First-principles data

When GeSiO4 [Cc] is calculated with GGA-PBEsol, the unit-cell volume is 361.5 Å³ and the number of formula units Z is 4.
We ran r²SCAN+rVV10 on RuBr2Cl2 [Cmmm] and found that its unit cell volume (10 atoms) is 250.4 Å³ and its volume per atom is 25.04 Å³.
When HfMoO5 [I4mm] is calculated with r²SCAN, the unit cell volume is 267.2 Å³ and the number of atoms in the cell is 14.
We ran r²SCAN on LaCu2Si2 [I4/mmm] and found that its cell volume (10 atoms) is 170.3 Å³.
When BeZn2Te3 [Imm2] is calculated with PET-OMat-S (machine-learned potential), the conventional cell volume is 325.2 Å³ and the number of formula units Z is 2.
When AlGa3P4 [R3m] is calculated with PBE+D3(BJ), the cell volume V (hexagonal axes) is 488.2 Å³ and the number of atoms in the cell is 24.
When 6H-zinc sulfide [P63mc] is calculated with Stillinger-Weber (force field), the volume of the unit cell (12 atoms) is 237.0 Å³.
When rhodium (Rh) is calculated with LDA, the unit cell volume (4 atoms) is 53.11 Å³.
We ran GGA-PBEsol on wurtzite tin carbide and found that its cell volume (Z = 2) is 63.63 Å³.
We ran r²SCAN on MgZnIn2As2Se2 [Pm] and found that its unit cell volume is 213.6 Å³, its number of atoms in the cell is 8 and its volume per atom is 26.69 Å³.
We ran r²SCAN+D3(BJ) on SrMgCdAs2O8 [R3] and found that its unit cell volume (hexagonal axes) is 482.3 Å³, its number of formula units Z is 3 and its volume per atom is 12.37 Å³.
We ran GGA-PBEsol on CdHg4S5 [R3m] and found that its conventional cell volume (hexagonal axes) is 761.4 Å³, its number of formula units Z is 3 and its volume per atom is 25.38 Å³.